Computed values

formula & space group & theory & distance from arsenic to the furthest atom in its first coordination sphere [Å] \\
\hline
Ga$_3$AlPAs$_3$ & Pmm2, no. 25 & r2SCAN & 2.447 \\